compound & space group & theory & result \\
\hline
BaSrSi4 & Pnma & DFT-r2SCAN & rms displacement of Ba along the a axis at 298 K 0.110 Å; root-mean-square displacement of barium atoms along b at 298 K 0.111 Å; u_rms of Ba along c at 298 K 0.106 Å; rms displacement of Sr along the a axis at 298 K 0.148 Å; root-mean-square displacement of strontium atoms along b at 298 K 0.115 Å; u_rms of Sr along c at 298 K 0.129 Å \\
alpha-MgH₂ & - & DFT-r2SCAN & u_rms of Mg along c at 298 K 0.083 Å; rms vibrational amplitude of magnesium in a direction perpendicular to c at 298 K 0.102 Å; u_rms of H along c at 298 K 0.140 Å; rms vibrational amplitude of hydrogen in a direction perpendicular to c at 298 K 0.160 Å \\
melilite-type MnEu₂Si₂O₇ & - & r2SCAN+U & u_rms of O along c at 298 K 0.092 Å; rms vibrational amplitude of oxygen in a direction perpendicular to c at 298 K 0.112 Å \\
SrBPO5 & P3121 & DFT-r2SCAN & u_rms of O along c at 298 K 0.095 Å; rms vibrational amplitude of oxygen in a direction perpendicular to c at 298 K 0.099 Å \\
orthorhombic PbI₂O₆ & Pbcn & r2SCAN+rVV10 & rms displacement of Pb along the a axis at 298 K 0.120 Å; root-mean-square displacement of lead atoms along b at 298 K 0.104 Å; u_rms of Pb along c at 298 K 0.116 Å; rms displacement of I along the a axis at 298 K 0.085 Å; root-mean-square displacement of iodine atoms along b at 298 K 0.086 Å; u_rms of I along c at 298 K 0.089 Å \\
double perovskite RuTmSr₂O₆ & - & DFT-r2SCAN & rms displacement of Ru along the a axis at 298 K 0.052 Å; root-mean-square displacement of ruthenium atoms along b at 298 K 0.052 Å; u_rms of Ru along c at 298 K 0.053 Å; rms displacement of O along the a axis at 298 K 0.086 Å; root-mean-square displacement of oxygen atoms along b at 298 K 0.091 Å; u_rms of O along c at 298 K 0.088 Å \\
cordylite (NaBaCe₂C₄O₁₂F) & - & r2SCAN+U & u_rms of C along c at 298 K 0.093 Å; rms vibrational amplitude of carbon in a direction perpendicular to c at 298 K 0.084 Å; u_rms of O along c at 298 K 0.127 Å; rms vibrational amplitude of oxygen in a direction perpendicular to c at 298 K 0.107 Å; u_rms of F along c at 298 K 0.087 Å; rms vibrational amplitude of fluorine in a direction perpendicular to c at 298 K 0.246 Å \\
rhombohedral Y₃O₃Se & R3̄ & DFT-r2SCAN & u_rms of Y along c at 298 K 0.070 Å; rms vibrational amplitude of yttrium in a direction perpendicular to c at 298 K 0.068 Å; u_rms of O along c at 298 K 0.077 Å; rms vibrational amplitude of oxygen in a direction perpendicular to c at 298 K 0.079 Å; u_rms of Se along c at 298 K 0.067 Å; rms vibrational amplitude of selenium in a direction perpendicular to c at 298 K 0.078 Å \\